Formula & Space group & Functional & Result \\
\hline
strontium zirconate & Cmcm, #63 & r2SCAN & unit-cell volume 558.6 Å³; number of atoms in the cell 40; volume per atom 13.97 Å³ \\
Sr2Ca2FePtO8 & Amm2 & r2SCAN & cell volume 365.1 Å³; number of formula units Z 2 \\
Sr$_3$Sn$_3$Bi & Cmcm, #63 & r2SCAN+rVV10 & unit cell volume 947.2 Å³; number of atoms in the cell 28 \\
Ca$_2$HfGeO$_6$ & I4/m, #87 & HSE06 & cell volume V (Z = 2) 230.9 Å³ \\
gallium monoxide & Amm2, #38 & r2SCAN & conventional cell volume (16 atoms) 271.0 Å³; volume per atom 16.94 Å³ \\
Y$_3$Co$_7$Pt$_2$ & R$\bar{3}$m, #166 & r2SCAN & unit cell volume (hexagonal axes) 559.5 Å³; number of formula units Z 3 \\
BaSrPbF$_6$ & Imm2, #44 & PET-MAD-S 1.6 (machine-learned potential) & volume of the conventional unit cell (Z = 2) 319.8 Å³ \\
Sr2H3I & P-3m1 & r2SCAN & unit cell volume 119.3 Å³; number of formula units Z 1; volume per atom 19.88 Å³ \\
η-AuSn$_4$ & Ccce, #68 & r2SCAN+SOC & unit cell volume (Z = 4) 508.2 Å³ \\
PbFeO(BO$_3$) & Pnma, #62 & r2SCAN+rVV10 & unit cell volume 344.7 Å³; number of atoms in the cell 28 \\
In$_2$AlGaO$_6$ & Cm, #8 & PBEsol & cell volume V 242.3 Å³; number of formula units Z 2; volume per atom 12.11 Å³ \\
FeCoAl$_2$ & P4/mmm, #123 & r2SCAN & unit cell volume 47.08 Å³; number of formula units Z 1 \\
LaY$_2$Cu & P4mm, #99 & LDA & unit cell volume (Z = 1) 103.1 Å³; volume per atom 25.77 Å³ \\
TiW2Al9 & Fmmm & HSE06 & conventional cell volume 720.6 Å³; number of atoms in the cell 48 \\
CaNiRu & Imma, #74 & r2SCAN & cell volume (12 atoms) 198.5 Å³ \\
Zr5C4N & Immm & PET-OMAD-S (machine-learned potential) & volume of the conventional unit cell 250.6 Å³; number of atoms in the cell 20; volume per atom 12.53 Å³ \\
zinc-blende ZnS & - & PET-OMat-S+D3(BJ) (machine-learned potential) & volume of the unit cell (8 atoms) 155.7 Å³ \\
TiTa & Cmmm, #65 & PBEsol & unit cell volume 68.14 Å³; number of formula units Z 2 \\
Pd$_2$GeSi & Pmc2$_1$, #26 & SevenNet-0 (machine-learned potential) & cell volume 126.0 Å³; number of formula units Z 2 \\
CsLaIr4Si4 & P4/nmm & r2SCAN & unit cell volume 420.8 Å³; number of atoms in the cell 20 \\
GaAlN$_2$ & R3m, #160 & LDA & volume of the unit cell (hexagonal axes) 130.8 Å³; number of formula units Z 3 \\
NiCu$_2$Al$_2$ & R3m, #160 & SevenNet-l3i5 (machine-learned potential) & unit-cell volume (hexagonal axes, 15 atoms) 191.7 Å³ \\
Hf3ZrO8 & C2/m & r2SCAN & unit-cell volume 303.3 Å³; number of formula units Z 2 \\
CdSn$_5$Se$_6$ & Cmm2, #35 & LDA & cell volume V 611.6 Å³; number of atoms in the cell 24 \\
PrNiGe2 & Cmcm & PBEsol & conventional cell volume 286.2 Å³; number of atoms in the cell 16 \\
NaMnVO$_4$ & P$\bar{3}$, #147 & r2SCAN+U & volume of the unit cell (14 atoms) 193.1 Å³; volume per atom 13.79 Å³ \\
Sc$_2$TaRu$_3$Si$_3$ & Amm2, #38 & LAK & volume of the conventional unit cell 279.6 Å³; number of atoms in the cell 18 \\
CsKGe$_2$Bi$_2$ & P3m1, #156 & PET-OMat-S (machine-learned potential) & unit cell volume 227.1 Å³; number of formula units Z 1 \\
MgBr2 & R-3m & PET-MAD-S 1.6+D3(BJ) (machine-learned potential) & unit cell volume (hexagonal axes) 238.2 Å³; number of atoms in the cell 9 \\
Ag$_2$B & P$\bar{3}$m1, #164 & SCAN+rVV10 & unit-cell volume (Z = 2) 82.50 Å³ \\
Pd7Tl & I4/mmm & r2SCAN+SOC & unit cell volume 250.9 Å³; number of formula units Z 2 \\
Pb$_3$GeS$_3$Se & R3m, #160 & PET-OMAD-S (machine-learned potential) & unit cell volume (hexagonal axes) 588.8 Å³; number of formula units Z 3 \\